Computed values

Compound  Symmetry  Case  Theory  Result
MgBeTe2  I-42d  tellurium-site bromine  the study of a defect in HSE06 (with r2SCAN+rVV10's lattice and size correction)  depth of the defect donor level from the conduction band edge (HSE06 hybrid functional) 0.31 eV; defect acceptor charge transition level (CTL) relative to E_V from the HSE06 hybrid functional 2.64 eV; HSE06 energy separation between the deepest defect level and the nearest band edge 0.31 eV
Sc2TiO5  Cmc21  interstitial Ti  the study of a defect in HSE06 (with r2SCAN's lattice and size correction)  depth of the defect donor level from the conduction band edge (HSE06 hybrid functional) 0.87 eV; HSE06 energy separation between the deepest defect level and the nearest band edge 2.33 eV